Calculated properties

r2SCAN+rVV10 predicts that CrV2W3O17 (P1) has a unit cell volume of 586.0 Å³ and a number of atoms in the cell of 46.

LDA predicts that Al₃N₂As (I4̄m2) has a unit cell volume of 161.3 Å³ and a number of atoms in the cell of 12.

r2SCAN gives La₃Ru (Cmcm) a volume of the unit cell (16 atoms) of 506.1 Å³.

PBEsol gives Cu2FeAlO4 (P-3m1) (remark: doubtful) a cell volume V of 78.12 Å³ and a number of formula units Z of 1.

r2SCAN gives YAg₂GeSe₄ (Cm) a unit-cell volume of 367.7 Å³, a number of atoms in the cell of 16 and a volume per atom of 22.98 Å³.

r2SCAN gives Rh5Ge3 (Pbam) a unit cell volume (Z = 2) of 226.9 Å³.

MACE-MPA-0 (machine-learned potential) gives Mg₆PbO₈ (Fm3̄m) a conventional cell volume of 663.2 Å³ and a number of formula units Z of 4.

r2SCAN gives Pm₃₀MgN₃₀S (R3̄) a unit cell volume (hexagonal axes) of 3101 Å³ and a number of formula units Z of 3.

LDA predicts that NbRuPt₂ (P4/mmm) has a unit-cell volume of 58.41 Å³ and a number of atoms in the cell of 4.

SevenNet-0 (machine-learned potential) predicts that NbCrMo (Imma) has a conventional cell volume (Z = 4) of 186.6 Å³.

HSE06 predicts that ZrTi₂AgN (P4/mmm) has a conventional cell volume of 76.03 Å³ and a number of atoms in the cell of 5.

PW91 predicts that TiZrO₄ (I4₁/a) has a volume of the unit cell of 263.6 Å³ and a number of formula units Z of 4.

HSE06 predicts that Ag2ZrP2 (P-3m1) has a cell volume V (5 atoms) of 92.27 Å³.

r2SCAN gives LaAlSi₂ (Pnma) a unit cell volume of 652.2 Å³, a number of formula units Z of 8 and a volume per atom of 20.38 Å³.

r2SCAN predicts that LaGaIn₂O₆ (R3̄) has a conventional cell volume (hexagonal axes) of 431.0 Å³ and a number of formula units Z of 3.

r2SCAN+rVV10 predicts that RbHoSnBr₆ (P312) has a unit cell volume (Z = 1) of 340.8 Å³.

r2SCAN+rVV10 gives YPS₄ (P1̄) a unit-cell volume (12 atoms) of 283.4 Å³.

PET-OMAD-S (machine-learned potential) gives PdPt₂In₃ (P3̄m1) a unit-cell volume of 104.4 Å³ and a number of formula units Z of 1.

MACE-MPA-0 (machine-learned potential) predicts that HfAu (P4/mmm) has a volume of the conventional unit cell of 38.76 Å³ and a number of formula units Z of 1.

r2SCAN predicts that Zr₂Bi (I4/mmm) has a volume of the unit cell of 286.2 Å³, a number of atoms in the cell of 12 and a volume per atom of 23.85 Å³.

r2SCAN+D4 gives NbI₄ (Cmc2₁) a unit cell volume of 1487 Å³ and a number of atoms in the cell of 40.

PBEsol predicts that YAl₅N₆ (P3̄m1) has a volume of the unit cell (12 atoms) of 111.1 Å³.

HSE06 predicts that BiCuMg₂W₄O₁₆ (P2/c) has a unit cell volume of 580.8 Å³, a number of atoms in the cell of 48 and a volume per atom of 12.10 Å³.

PET-OMat-S (machine-learned potential) predicts that InGa2N3 (P3m1) has a unit cell volume (6 atoms) of 79.05 Å³ and a volume per atom of 13.18 Å³.

HISS predicts that TiV₃N (P4/mmm) has a unit-cell volume (5 atoms) of 61.23 Å³ and a volume per atom of 12.25 Å³.

HSE06+D3 predicts that AgHgTeI (Pmma) has a conventional cell volume (Z = 4) of 518.4 Å³.

r2SCAN+rVV10 gives Tl₂Sc₂HfTe₆ (C2/m) a unit cell volume (Z = 2) of 722.9 Å³.

PET-OMAD-S (machine-learned potential) gives SiGe (I4̄m2) a cell volume V of 66.52 Å³ and a number of formula units Z of 2.

r2SCAN+rVV10 gives CsAsS2O8 (P1) a conventional cell volume (12 atoms) of 183.2 Å³.

PBEsol gives Pt₂Ag (I4₁/amd) a cell volume V of 200.3 Å³, a number of atoms in the cell of 12 and a volume per atom of 16.69 Å³.

PET-OMat-S (machine-learned potential) predicts that InAl₄Sb₅ (Imm2) has a unit cell volume of 627.3 Å³ and a number of formula units Z of 2.

PBEsol predicts that SrAl2ZrO6 (R32) has a unit-cell volume (hexagonal axes, Z = 3) of 305.8 Å³.